{"formula": "Ag2PbGeS2Se2", "sg": "C2", "xc": "r2SCAN", "formation energy [eV/atom]": -0.38}
{"formula": "Al2GaCu3Se6", "sg": "C2, monoclinic", "xc": "r2SCAN", "elastic constant (C46) [GPa]": 0.0}
{"formula": "GaAlTe2", "sg": "Cm, monoclinic", "case": "-1.5% biaxial strain parallel to (001)", "xc": "rVV10", "hole mass (harmonic mean over directions) [m_e]": 0.214, "energy relative to the unstrained cell [meV/atom]": 3.507, "mean in-plane stress, positive in tension [GPa]": -1.203}
{"formula": "VLi6Cl8 Suzuki phase", "xc": "HSE06", "sizes of the largest moments within atomic spheres (V) [μB]": 2.50}
{"formula": "Zn10MgLa", "sg": "Pmmm, orthorhombic", "xc": "r2SCAN", "mean Bader basin volume (La) [Å³]": 22.4, "mean Bader basin volume (Mg) [Å³]": 7.8, "mean Bader basin volume (Zn) [Å³]": 17.3}
{"formula": "Zr3Sc2YN6", "sg": "C2/m, monoclinic", "xc": "r2SCAN", "colour CIELAB (L*)": 77, "colour CIELAB (a*)": 23, "colour CIELAB (b*)": 70, "colour CIELAB (C*)": 74}
{"formula": "rankinite (Ca3Si2O7)", "xc": "r2SCAN", "highest polar longitudinal frequency [cm-1]": 1057}
{"formula": "Zn2Ir2B", "sg": "Cmcm, orthorhombic", "xc": "HSE06", "computed band gap [eV]": 0.00}
{"formula": "SrCaLaSbO6", "sg": "P-1", "xc": "r2SCAN", "electrons per atom (filled shells, Sb 5p)": 1.1, "band centre from the valence band top (filled shells, Sb 5p) [eV]": -3.85, "electrons per atom (filled shells, O 2p)": 5.1, "band centre from the valence band top (filled shells, O 2p) [eV]": -1.61}
{"formula": "BiSn4Ba3", "sg": "I4/mcm, tetragonal", "xc": "r2SCAN", "states at the Fermi level per eV per atom of its element (Ba 5d)": 0.34, "states at the Fermi level per eV per atom of its element (Sn 5s)": 0.050, "states at the Fermi level per eV per atom of its element (Sn 5p)": 0.43, "states at the Fermi level per eV per atom of its element (Bi 6s)": 0.004, "states at the Fermi level per eV per atom of its element (Bi 6p)": 1.51}
{"formula": "AlZn2NaS4", "sg": "I-42m, tetragonal", "xc": "r2SCAN", "formation energy [eV/atom]": -1.16}
{"formula": "Hg2CdSeTe2", "sg": "C2, monoclinic", "case": "In_Cd, sublattice concentration 1/4", "xc": "vdW-DF-cx", "remark": "doubtful: it includes the strain energy of another functional's geometry", "substitution energy [eV]": -0.10}
{"formula": "EuVP2O8", "sg": "C2/m, monoclinic", "xc": "r²SCAN+U", "mean Bader charge (Eu) [e]": 2.06, "mean Bader charge (V) [e]": 2.18, "mean Bader charge (P) [e]": 3.89, "mean Bader charge (O) [e]": -1.50}
{"formula": "Cu2IrNi3", "sg": "Fddd, orthorhombic", "xc": "r2SCAN", "plasma frequency [eV]": 3.98, "rms Fermi velocity [×10⁵ m/s]": 2.80, "resistivity times mean free path [×10⁻¹⁶ Ω m²]": 12.1, "lowest plasma frequency [eV]": 3.72, "highest plasma frequency [eV]": 4.21, "resistivity times mean free path along best axis [×10⁻¹⁶ Ω m²]": 10.8}
{"formula": "CuRhGe", "sg": "P4/nmm, tetragonal", "xc": "r2SCAN", "mean Bader charge (Rh) [e]": -0.30, "mean Bader charge (Cu) [e]": 0.07, "mean Bader charge (Ge) [e]": 0.23}
{"formula": "Pr2PtS5", "sg": "Pbam", "xc": "r2SCAN", "density [g/cm³]": 6.21, "energy above competing phases [meV/atom]": 22}